Calculated properties

At the r2SCAN+rVV10 with HSE06 band edges level, P-31m CaSb2O6(11-20) on I-42d CuBS2(103) shows a barrier height for holes going from CaSb2O6 to CuBS2 of -3.39 eV and a barrier height for electrons going from CuBS2 to CaSb2O6 of -1.33 eV.
At the r2SCAN+rVV10 with HSE06 band edges level, P-4m2 CdZnTe2(100) [zincblende (110)] on an I-42d CuGaS2(110) substrate shows a barrier height for holes going from CdZnTe2 to CuGaS2 of 0.217 eV and a barrier height for electrons going from CuGaS2 to CdZnTe2 of -0.437 eV.
At the r2SCAN+rVV10 with HSE06 band edges level, P42/mnm SnO2(100) on a Pnma SrIn2O4(001) substrate shows a barrier height for holes going from SnO2 to SrIn2O4 of -1.32 eV and a barrier height for electrons going from SrIn2O4 to SnO2 of -1.95 eV.
At the r2SCAN+rVV10 with HSE06 band edges level, P31c Si3N4(10-10) on a Pm-3m SrTiO3(100) substrate, fit 2 shows a barrier height for holes going from Si3N4 to SrTiO3 of 1.15 eV and a barrier height for electrons going from SrTiO3 to Si3N4 of 3.96 eV.
At the r2SCAN+rVV10 with HSE06 band edges level, P-4m2 InGaSb2(100) [zincblende (110)] on a P-43m Cu3TaS4(110) substrate shows a barrier height for holes going from InGaSb2 to Cu3TaS4 of 1.31 eV and a barrier height for electrons going from Cu3TaS4 to InGaSb2 of -1.43 eV.
At the r2SCAN+rVV10 with HSE06 band edges level, F-43m AlP(100) on a Fdd2 Sr3As4(010) substrate shows a barrier height for holes going from AlP to Sr3As4 of -0.36 eV and a barrier height for electrons going from Sr3As4 to AlP of 0.77 eV.
According to r2SCAN+rVV10 with HSE06 band edges, Pca21 HfO2(100) on I4/mmm Ba4Sb2O(001) has a barrier height for holes going from HfO2 to Ba4Sb2O of -3.93 eV and a barrier height for electrons going from Ba4Sb2O to HfO2 of 1.16 eV.
At the r2SCAN+rVV10 with HSE06 band edges level, P43212 SiO2(001) on a Fdd2 Ag2O3(010) substrate shows a barrier height for holes going from SiO2 to Ag2O3 of -0.98 eV and a barrier height for electrons going from Ag2O3 to SiO2 of 4.91 eV.
According to r2SCAN+rVV10 with HSE06 band edges, Pna21 ZnGeN2(010) on a Pnna SnWO4(010) substrate has a barrier height for holes going from ZnGeN2 to SnWO4 of -0.52 eV and a barrier height for electrons going from SnWO4 to ZnGeN2 of 0.97 eV.